First-principles data

AlGaSeS in Pm, No. 6 | r2SCAN+D3(BJ) | electron effective mass: 0.48 m_e
Sr$_{2}$YPtO$_{6}$ in P2$_{1}$/c, No. 14 | r²SCAN | mean Bader basin volume (Sr): 16.6 Å³ | mean Bader basin volume (Y): 11.8 Å³ | mean Bader basin volume (Pt): 11.5 Å³ | mean Bader basin volume (O): 13.6 Å³
LaSc2Ru in P4/mmm | r²SCAN | reflectance (450 nm): 47 % | reflectance (550 nm): 57 % | reflectance (633 nm): 61 % | reflectance (650 nm): 61 %
C$_{6}$H$_{7}$N$_{3}$OS in P$\bar{1}$, No. 2 | r2SCAN+rVV10 shifted to the HSE06 gap | onset of direct absorption at 1 per μm: 3.11 eV | calculated onset above band gap: 0.03 eV | onset of direct absorption at 10 per μm: 3.18 eV | direct absorption at 589 nm: 0.00 per μm | efficiency of an ideal solar cell 0.5 μm thick by direct absorption: 3.4 %
Na$_{2}$AcLuSe$_{4}$ in P2/m, No. 10 | SevenNet-0 (machine-learned potential) | lowest optical phonon at the zone centre (negative if imaginary): 48.31 cm⁻¹
Sr$_{3}$Pd$_{4}$In$_{4}$ in Immm, No. 71 | r²SCAN | colour CIELAB (L*): 78 | colour CIELAB (a*): 4 | colour CIELAB (b*): 11 | colour CIELAB (C*): 11
La3Mg3Ga8 in Immm | r²SCAN | states at the Fermi level per eV per atom of its element (La 5d): 0.76 | states at the Fermi level per eV per atom of its element (La 4f): 0.074 | states at the Fermi level per eV per atom of its element (Ga 4s): 0.033 | states at the Fermi level per eV per atom of its element (Ga 4p): 0.24
Ca2YPt4Ge3 in P-4m2 | r²SCAN | plasma frequency: 3.53 eV | rms Fermi velocity: 4.71 ×10⁵ m/s | resistivity times mean free path: 19.2 ×10⁻¹⁶ Ω m² | lowest plasma frequency: 2.98 eV | highest plasma frequency: 3.78 eV | resistivity times mean free path along best axis: 16.4 ×10⁻¹⁶ Ω m²